First-principles data

r2SCAN meta-GGA run on Cs2InBi (P41) finished: unit-cell volume = 788.0 Å³, number of formula units Z = 4
HSE06 hybrid DFT run on CeFeGa2 (Cmcm) (remark: doubtful: it relaxed to a cell whose proportions differ from the given one's by over 8%) finished: unit-cell volume = 281.4 Å³, number of atoms in the cell = 16
rev-vdW-DF2 run on SnPbSTe (Pmn21) finished: unit-cell volume = 236.3 Å³, number of atoms in the cell = 8
r²SCAN+U+rVV10 run on Mn3Br8 (C2/c) finished: unit-cell volume = 1206 Å³, number of atoms in the cell = 44
r2SCAN meta-GGA run on Sr2Mg2Au2SiGe3 (C2) finished: unit-cell volume = 427.9 Å³, number of atoms in the cell = 20
r2SCAN meta-GGA run on ordered Sn0.125Ge0.25Si0.625 (P3m1) finished: unit-cell volume (8 atoms) = 178.6 Å³
PET-OMat-S (machine-learned potential) run on Sc3GaN4 (I4/mmm) finished: unit-cell volume = 179.2 Å³, number of formula units Z = 2, volume per atom = 11.20 Å³
r2SCAN meta-GGA run on NbCo2B4 (Immm) finished: unit-cell volume (14 atoms) = 117.3 Å³
PET-MAD-S 1.6 (machine-learned potential) run on La2GaAl4Si (Amm2) finished: unit-cell volume = 346.4 Å³, number of formula units Z = 2, volume per atom = 21.65 Å³
DFT-LDA run on LaIrSiN (P4/nmm) finished: unit-cell volume = 128.6 Å³, number of formula units Z = 2
r2SCAN meta-GGA run on Ti2Ta2Pt (I4/mmm) finished: unit-cell volume = 166.9 Å³, number of atoms in the cell = 10
PET-OMat-S (machine-learned potential) run on NbGa3 (I4/mmm) finished: unit-cell volume (Z = 2) = 129.0 Å³